First-principles data

Calculations on Na₂AgCrBr₆ [R3] with r2SCAN+U+rVV10 yield an in-plane electron effective mass m*ab of 1.9 mₑ and a me* along c of 1.1 mₑ. Calculations on ScV₂ [I4/mmm] with r2SCAN yield an EFG Vzz (Sc) of -3.91 ×10²¹ V/m², an asymmetry parameter of the electric field gradient at Sc of 0.00, a Sc quadrupolar coupling magnitude of 20.8 MHz, a highest NQR transition frequency for Sc of 4.45 MHz, an EFG Vzz (V) of 3.32 ×10²¹ V/m² and an asymmetry parameter of the electric field gradient at V of 0.00. Calculations on Cu₆InGe [Pmm2] with r2SCAN yield a width of the hyperbolic frequency range of 0.00 eV and a mean imaginary part of the interband dielectric function from 800 to 2500 nm of 28. Calculations on ScSn3 [Cmcm] with r2SCAN yield a Re εr at 633 nm wavelength of -12 and an imaginary part of the relative permittivity at 633 nm of 30. With r2SCAN, we obtain for LiPrO₂ [P2₁/c] an E_form of -2.97 eV/atom. Calculations on Y₃Mg₉Ag₂ [Immm] with r2SCAN yield a density of electronic states at εF of 0.65 per eV per atom. Calculations on Mg on Al's site in ScAl7N8 [Cm] (site 2a at 0.51 0 0.01) with r2SCAN with HSE06 band edges (remark: further charges may be stable) yield a PL band width W(300 K) for electron capture by the 0 state of 0.52 eV. With PET-OMat-S (machine-learned potential), we obtain for Tl4SiGeS10 [P1] (remark: without LO-TO splitting) a highest phonon wavenumber at q = 0 (without LO–TO splitting) of 526 cm⁻¹. Calculations on Ge₀.₄₅Sb₀.₁₇Te₀.₁Se₀.₂₈ glass with r2SCAN+rVV10 (remark: a learned potential made the glass; its conductivities tend to be high) yield a Cahill–Pohl κ_min at room temperature of 0.36 W/m-K, a high-temperature minimum thermal conductivity (Cahill model) of 0.37 W/m-K, a longitudinal speed of sound of 2.88 km/s and a shear wave speed of 1.62 km/s. Calculations on rock salt aluminum arsenide [Fm-3m] with SCAN yield a N(E) within ~0.2 eV of EF of 0.366 states/eV per atom, a mean Fermi speed of 7.660 10⁵ m/s and an energy relative to zinc blende of 358.5 meV atom⁻¹. With PBEsol, we obtain for MgHg4S5 [P3m1] (P3m1 order with 10% unlike pairs) a volume of 24.9 Å^3/atom. Calculations on (H₃O)In(HPO₃)₂ [P6₃mc] with r2SCAN+rVV10 yield an average QTAIM charge of In of 2.15 e, an average QTAIM charge of H of 0.18 e, an average QTAIM charge of P of 3.67 e and an average QTAIM charge of O of -1.49 e. With HSE06, we obtain for Pb2GeSe2Te [P3m1] a lowest Γ-point phonon frequency excluding acoustic modes (imaginary reported as negative) of 39.65 cm⁻¹. Calculations on an In dopant on a Ga site (next to 4 N) in Ga₂AlN₂P [P3m1] (site fraction 1/8) with LDA yield a N(E) within ~0.4 eV of EF of 0.085 states/eV per atom. Calculations on InSb (100) on a CdZnTe₂ (001) [zincblende (100)] substrate, lattice match 4 with HSE06 (remark: not checked against measurements) yield a valence band offset (InSb relative to CdZnTe₂) of 0.46 eV and a conduction band offset (InSb relative to CdZnTe₂) of -0.99 eV. Calculations on C10H6CuN6O8 [P-1] with r2SCAN+rVV10 yield a magnetic moment of 0.00 μB per atom. With r2SCAN, we obtain for Zr₂MoCu [P4/mmm] a first-neighbor distance r(Zr–Mo) of 2.85 Å and a first-neighbor distance r(Zr–Cu) of 2.88 Å. Calculations on Mg₂Pd₃Zn [P4/mmm] with r2SCAN (remark: metallic, and in good metals electrons carry most of the heat) yield a κel at room temperature from the Wiedemann–Franz relation of 180 W/m-K, a Pugh ratio (K/G) of 2.36, a P-wave velocity VP of 4.82 km/s, a transverse elastic wave velocity vt of 2.51 km/s, an average sound speed v_avg of 2.81 km/s, a θD of 338 K and a minimum lattice thermal conductivity κ_min of 0.90 W/m-K. With r2SCAN, we obtain for Sc₆RhIn₅ [Cmmm] an optical absorption per unit volume of a small spherical particle in water between 400 and 700 nm of 15 μm²/μm³ and an optical absorption per unit volume of a small spherical particle in water between 700 and 1350 nm of 5.2 μm²/μm³. Calculations on C₇H₁₀O₅ [P2₁] with r2SCAN+rVV10 yield a first-neighbor distance r(H–O) of 0.98 Å, a first-neighbor distance r(C–H) of 1.09 Å and a first-neighbor distance r(C–O) of 1.22 Å. Calculations on F on Se's site in Ag2ZnGeSe4 [I-4] with HSE06 yield a (+/-) transition level above the valence band of 1.13 eV and a (+/-) transition level below the conduction band of 0.12 eV. Calculations on TiCoRhSi [F-43m] with r2SCAN yield a computed bandgap energy of 0.00 eV. Calculations on TiCu₂Sb [P4/mmm] with HISS yield a volume of 15.3 Å^3/atom. With r2SCAN+U, we obtain for Mn₃Ga₂O₈ [C2/m] a largest sphere-integrated spin magnetic moment of 3.29 Bohr magnetons. Calculations on CsLuS₂ [R-3m] (temp. 300 K) with r2SCAN+rVV10 yield an ω at 50% κph accumulation of 51 cm⁻¹ and an ω at 90% κph accumulation of 107 cm⁻¹. With OFR2, we obtain for LuScNb₂Si₂ [P4mm] a N(E) within ~0.4 eV of EF of 0.759 states/eV per atom. With r2SCAN+U, we obtain for KCu₂Mg₂V₃O₁₂ [C2/c] a Mg quadrupolar coupling magnitude of 5.76 MHz and a highest NQR transition frequency for Mg of 1.71 MHz. With r2SCAN, we obtain for HoHO [F-43m] an electron–LO-phonon coupling constant αe of 1.62, a conduction-band polaron binding energy of 144 meV, an effective mass of the electron polaron of 0.85 mₑ, a hole–LO-phonon Fröhlich coupling αh of 2.58, an E_bind of the hole polaron of 232 meV and a polaron mass for holes of 2.8 mₑ. Calculations on VCo₂Pt₈ [C2/m] with r2SCAN yield a volume of 14.5 Å^3/atom. With r2SCAN, we obtain for Ti₄MoBi₂ [I4/mcm] a density of electronic states at εF of 0.64 per eV per atom. Calculations on pyrochlore Tm₂V₂O₇ with r2SCAN+U (remark: 4f levels left out) yield a hull distance of 33 meV atom⁻¹, a crystal density of 7.55 g/cc and a total mag. moment w/o 4f contribution of 2 μB per formula unit. With r2SCAN+D3(BJ), we obtain for the TiV₄Pt₅(110) surface [P4/mmm] (3.8 Å thick) (remark: doubtful: it includes the strain energy of another functional's geometry) an E_surf of 2.97 J m⁻².